Crystal & Space group & Case & Theory & Remark & Result \\
\hline
LaZnPO & P4/nmm, #129 & conduction electrons & r²SCAN with spin–orbit coupling & The undoped crystal's own electrons and holes change the coefficient by 10 μV/K or more up to 10¹⁸ per cm³ at 900 K, and the second set's often at heavier doping and lower temperature too. Those values hang on the gap, and on giving electrons and holes the same relaxation time. r2SCAN usually makes a gap too narrow. HSE06 gives these bands a gap of 1.40 eV & Seebeck coefficient at 600 K (doping 1e+18 per cm³) -450 μV/K; Seebeck coefficient at 600 K (doping 1e+19 per cm³) -257 μV/K; Seebeck coefficient at 600 K (doping 1e+20 per cm³) -99 μV/K \\
C₁₈H₁₇ClO₂S & P-1, #2 & - & r²SCAN+rVV10 & - & mean electron mass 25.00 electron masses \\
OCl₂ & I4₁/amd, #141 & - & HSE06+D3(BJ) & - & lowest optical phonon at the zone centre (negative if imaginary) 54.76 cm⁻¹ \\
SrCu2GeSe4 & Ama2 & - & hybrid DFT (HSE06) & - & calculated band gap 1.70 eV \\
Ti₆InBi intermetallic & Pm-3, #200 & - & AM05 & doubtful: it includes the strain energy of another functional's geometry & energy of formation -0.15 eV per atom \\
Cs₄Pr₃BiS₈ (cesium praseodymium bismuth sulfide) & R-3m, #166 & - & r²SCAN+rVV10 shifted to the HSE06 gap & - & refractive index at long wavelengths 2.29; electronic permittivity 5.22; refractive index at 589 nm 2.42; birefringence at long wavelengths 0.112; birefringence at 589 nm 0.149; Abbe number 12 \\
double perovskite Ba₂ZnMoO₆ & - & Eu atom occupying a Ba lattice site & r²SCAN with HSE06 band edges & further charges may be stable & zero phonon line (hole capture at charge 0) 2.13 eV; relaxation energy (hole capture at charge 0) 0.53 eV; emission peak if radiative (hole capture at charge 0) 1.59 eV \\
Sc₆MoO₁₂ (scandium molybdenum oxide) & R-3, #148 & N atom occupying an O lattice site, 18f site at (0.03, 0.18, 0.88) & hybrid DFT (HSE06) & further charges may be stable & transition level above valence band (+3/-1) 1.91 eV; transition level below conduction band (+3/-1) 1.89 eV \\